Calculated properties

Calculations on rock-salt lanthanum nitride (Fm-3m) with PET-OMat-S (machine-learned potential) yield a volume of the unit cell of 149.6 Å³ and a number of formula units Z of 4.

Calculations on tetragonal CaFe10Si2 (P4/nmm) with GGA-PBE yield a cell volume (26 atoms) of 331.2 Å³.

Calculations on cubic PdCu4Sb (F-43m) with BEEF-vdW yield a unit-cell volume (24 atoms) of 352.7 Å³.

Calculations on CaPdIn5 (P4/mmm) with r²SCAN+SOC yield a conventional cell volume of 166.1 Å³, a number of formula units Z of 1 and a volume per atom of 23.73 Å³.

With r²SCAN, we obtain for high-temperature tetragonal niobium oxyphosphate a cell volume V (Z = 2) of 170.1 Å³ and a volume per atom of 12.15 Å³.

Calculations on rhombohedral InGa5P4 (R3m) with GGA-PBE yield a unit cell volume (hexagonal axes) of 675.0 Å³ and a number of formula units Z of 3.

Calculations on tetragonal Ag2AlBS4 (I-4) with r²SCAN+rVV10 yield a cell volume of 294.7 Å³, a number of atoms in the cell of 16 and a volume per atom of 18.42 Å³.

Calculations on rhombohedral ordered Cd0.4Zn0.6Se0.6Te0.4 (R3m) with GGA-PBEsol yield a cell volume V (hexagonal axes, 30 atoms) of 804.3 Å³ and a volume per atom of 26.81 Å³.

Calculations on monoclinic ordered AlP0.25As0.75 (Pm) with PET-OMAD-S (machine-learned potential) yield a cell volume V (8 atoms) of 178.0 Å³ and a volume per atom of 22.26 Å³.

Calculations on tetragonal ordered Zn0.5Cd0.5Te (P-4m2) with PBEsol+D3(BJ)+U yield a volume of the unit cell of 118.7 Å³, a number of atoms in the cell of 4 and a volume per atom of 29.69 Å³.

Calculations on trigonal Pb2CdS2Se (P3m1) with HSE yield a conventional cell volume (6 atoms) of 151.6 Å³.

Calculations on hexagonal platinum ditelluride (PtTe2) (P6_3mc) with rev-vdW-DF2 yield a unit cell volume of 157.8 Å³, a number of atoms in the cell of 6 and a volume per atom of 26.30 Å³.

Calculations on RhCu8 (I4/mmm) with BEEF-vdW yield a unit cell volume of 226.3 Å³ and a number of atoms in the cell of 18.

With MS-PBEl, we obtain for tetragonal Rb2SO2F4 (I4/mmm) a unit cell volume of 331.5 Å³ and a number of atoms in the cell of 18.

Calculations on tetragonal ordered Mg0.8Zn0.2O (I4/m) with r²SCAN yield a unit-cell volume (20 atoms) of 187.6 Å³.

With DFT-LDA, we obtain for In2Te (Fmm2) a unit cell volume of 354.8 Å³ and a number of atoms in the cell of 12.

With GGA-PBEsol, we obtain for monoclinic ordered Sn2ZnS1.5Se1.5 (C2/m) a volume of the conventional unit cell (24 atoms) of 540.7 Å³.

Calculations on cubic cesium manganese bromide (CsMnBr3) (Pm-3m) with r²SCAN+U+rVV10 yield a volume of the unit cell of 155.4 Å³ and a number of formula units Z of 1.

With r²SCAN, we obtain for tetragonal Ni3Ga (I4/mmm) a unit cell volume (Z = 2) of 88.50 Å³.

With GGA-PBE, we obtain for orthorhombic CaAg2ZrTe4 (Cmm2) a cell volume of 463.6 Å³ and a number of formula units Z of 2.

Calculations on orthorhombic SnMoS4 (Amm2) with r²SCAN+D3(BJ) yield a unit cell volume (12 atoms) of 252.1 Å³.

With DFT-LDA, we obtain for tetragonal ordered Ga0.5Al0.5P (P-4m2) a cell volume (4 atoms) of 79.64 Å³.

With r²SCAN, we obtain for tetragonal SrCa2NSb (P4/mmm) a unit cell volume (Z = 1) of 123.5 Å³.

With r²SCAN+SOC, we obtain for orthorhombic Y2ScHf3Ir6 (Immm) a unit-cell volume of 432.0 Å³ and a number of formula units Z of 2.